Calculated properties

At the r2SCAN+rVV10 level, SrPb2O2F2 (C2/m) shows a min. optical phonon freq. at Γ (imag. as negative) of 28.33 cm⁻¹.
According to PBEsol, AlTeSe (P1) has a min. optical phonon freq. at Γ (imag. as negative) of 57.66 cm⁻¹.
At the rVV10 level, LuBrI2 (P21/m) ((010) biaxial strain, ε = +0.75%) shows a min. optical phonon freq. at Γ (imag. as negative) of 32.48 cm⁻¹.
At the PET-OMat-S (machine-learned potential) level, Ti2VSi3 (Amm2) (+0.8% biaxial strain in the (100) plane) shows a min. optical phonon freq. at Γ (imag. as negative) of 145.3 cm⁻¹.